r2SCAN predicts that an isolated Cu impurity in GeSc [#63] (remark: it replaces Ge; with a chemical potential of -0.61 eV for the replaced atom) has a heat of solution from its element of 0.55 eV. r2SCAN predicts that AlBaO₆Os [#149] has a field gradient Vzz (Ba) of -4.30 ×10²¹ V/m², a field gradient's asymmetry (Ba) of 0.03, a quadrupole coupling size (Ba) of 24.6 MHz, a highest NQR line (Ba) of 12.3 MHz and a field gradient Vzz (Al) of -0.27 ×10²¹ V/m². r2SCAN with HSE06's shift gives amorphous Ge29Sb20Te51 (remark: a learned potential made the glass; this method failed a lab check: Tauc gap, between like materials) a calculated Tauc gap of 0.551 eV. r2SCAN gives Zr2CuB2 [Cmmm] a states at the Fermi level of 0.44 per eV per atom. PET-OMat-S (machine-learned potential) predicts that Al₄CoIr₅ [#123] has a formation energy of -0.72 eV per atom. r2SCAN+rVV10 gives Bi₄Zr₅ [#87] a states at the Fermi level per eV per atom of its element (Zr 4d) of 1.17, a states at the Fermi level per eV per atom of its element (Bi 6s) of 0.010 and a states at the Fermi level per eV per atom of its element (Bi 6p) of 0.18. r2SCAN gives MnSiTa [#38] a largest spin moment within a sphere of 2.56 μB and a best other order less best altermagnet of -31 meV per magnetic atom. r2SCAN gives Br₂Ca₃O₄Si [#2] an elastic constant (C45) of 0.0 GPa, an elastic constant (C46) of -3.3 GPa and an elastic constant (C56) of 0.2 GPa. r2SCAN predicts that Ba₂HP [#129] has a hole mass (harmonic mean over directions) of 0.498 m_e, a shear modulus (Hill average) of 12.70 GPa, a Young's modulus (Hill average) of 34.19 GPa, an elastic constant C11 of 46.79 GPa and an elastic constant C12 of 41.59 GPa. r2SCAN predicts that SrCu2SbAs [P4/nmm] has a field gradient Vzz (Sr) of 0.71 ×10²¹ V/m², a field gradient's asymmetry (Sr) of 0.00, a quadrupole coupling size (Sr) of 5.21 MHz, a highest NQR line (Sr) of 0.868 MHz, a field gradient Vzz (Sb) of 0.89 ×10²¹ V/m² and a field gradient's asymmetry (Sb) of 0.00. PBEsol predicts that a Li_{Hg} center in Cd₂HgMg₃S₆ [#156] (1-in-4 replacement) has a substitution energy of -0.88 eV. r2SCAN+U predicts that Ni₃O₁₄P₄Pb [#14] has a nearest neighbours (P–O) of 1.51 Å, a nearest neighbours (Ni–O) of 2.05 Å and a nearest neighbours (Pb–O) of 2.58 Å.